| formula | space group | case | theory | remark | formation energy [eV] |
|---|---|---|---|---|---|
| silver(I) arsenate | P-1 | neutral vacant O site (site 3 of 4), 32-atom host supercell, chemical potentials taken from the elemental phases | LDA | doubtful: it includes the strain energy of another functional's geometry | 1.88 |
| Sn3Ge12Si | Pm | neutral Ge-on-Sn antisite (next to 4 Ge), 32-atom host supercell, chemical potentials taken from the elemental phases | MACE-MPA-0 (machine-learned potential) | - | -0.08 |
| lead zinc niobate | Cm | neutral vacant O site, O-rich regime | r2SCAN | - | 4.06 |
| Ba2AgIn7 | P-4m2 | neutral vacant In site (site 3 of 5), 30-atom host supercell, chemical potentials taken from the elemental phases | HSE06 | doubtful: it includes the strain energy of another functional's geometry | 0.78 |
| Pr2Zn6Ge3 | P-62m | neutral vacant Pr site, Pr-rich regime | r2SCAN | - | 3.38 |
| Hf3NiAu2Al2Sn | Imm2 | neutral vacant Ni site, Ni-rich regime | PBEsol | - | 2.84 |
| Ba2ZnS3 | Pnma | neutral vacant Ba site (10-fold site), 48-atom host supercell, chemical potentials taken from the elemental phases | GAM | doubtful: it includes the strain energy of another functional's geometry | 6.16 |
| Sr3Si2As4 | C2/c | neutral vacant As site, 8f site at (0.24, 0.43, 0.25), As-rich conditions | r2SCAN+rVV10 | - | 2.94 |
| Hf5Al2N3 | R-3m | neutral interstitial C atom, 40-atom host supercell, chemical potentials taken from the elemental phases | r2SCAN | - | 0.75 |
| HfTaS2Se2 | P3m1 | neutral Se-on-S antisite (next to 3 Ta), 24-atom cell, from the pure elements | PET-OMat-S (machine-learned potential) | doubtful: it includes the strain energy of another functional's geometry | 0.33 |
| BaY2S4 | Pnma | neutral vacant Y site, Wyckoff 4c, x = 0.07, y = 0.25, z = 0.39, yttrium-rich | r2SCAN+rVV10 | - | 9.64 |
| gallium(III) selenide | I41md | neutral vacant Se site (3-fold site), Ga-rich case, periodic cell with 40 atoms | SevenNet-l3i5 (machine-learned potential) | - | 0.83 |